Calculated properties

[r2SCAN+rVV10] Cs2KNaS2 (space group Ibam, no. 72): electron effective mass = 0.43 m_e
[r2SCAN+rVV10] C6H7NO2S (space group Pc): electron effective mass = 3.70 m_e
[r2SCAN+rVV10] C6H2F4O2 (space group P21/c), at 1 GPa: electron effective mass = 0.59 m_e
[DFT (r2SCAN)] Y4Ga2O9 (space group Pbcn, no. 60): electron effective mass = 0.41 m_e
[DFT-PBEsol] BiMoN3 (space group Ama2): electron effective mass = 0.39 m_e
[r2SCAN+D4] Mg4Zn2S4TeSe (space group Cm, no. 8): electron effective mass = 0.23 m_e
[r2SCAN+rVV10] Cs2Li2TiTe4 (space group C222): electron effective mass = 2.00 m_e
[DFT-PBEsol] Ti2Au2AlTl (space group P-4m2) (remark: doubtful): electron effective mass = 0.58 m_e
[LMBJ] Na2InGaSe4 (space group Amm2, no. 38): electron effective mass = 0.32 m_e
[r2SCAN+rVV10] Rb2NpPu2Se6 (space group C2/m, no. 12): electron effective mass = 6.40 m_e
[r2SCAN+rVV10] AgAuBr2 (space group C2/m, no. 12): electron effective mass = 0.48 m_e
[DFT (r2SCAN)] BaSrReN3 (space group P63/mmc): electron effective mass = 1.50 m_e
[DFT (r2SCAN)] GdCuOTe (space group P4/nmm, no. 129): electron effective mass = 1.60 m_e
[DFT (LDA)] Sr3AsBr3 (space group Pm-3m): electron effective mass = 0.39 m_e
[DFT-PBEsol] AgAlSTe (space group I2_12_12_1, no. 24): electron effective mass = 0.17 m_e
[r2SCAN+rVV10] In3AlO6 (space group P-6m2, no. 187): electron effective mass = 0.24 m_e
[DFT (LDA)] CuBiSeTe (space group R-3m) (remark: doubtful: the gap is so narrow that the bands may be inverted): electron effective mass = 0.08 m_e
[r2SCAN+rVV10] Tl4Ho3PuS8 (space group R-3m): electron effective mass = 11.00 m_e
[DFT (r2SCAN)] Sn2Pb2GeSTe4 (space group Imm2, no. 44) (remark: doubtful): electron effective mass = 0.17 m_e
[r2SCAN+U+rVV10] NaTl2TiBr6 (space group P-1, no. 2): electron effective mass = 4.20 m_e
[DFT (r2SCAN)] Be4SeTe3 (space group P-4m2, no. 115): electron effective mass = 0.37 m_e
[r2SCAN+rVV10] AgAuF4 (space group C2/c, no. 15): electron effective mass = 13.00 m_e
[DFT (r2SCAN)] Cs2CdH4 (space group Pnma, no. 62): electron effective mass = 0.69 m_e
[r2SCAN+rVV10] C15H13NO2 (space group P-1): electron effective mass = 5.60 m_e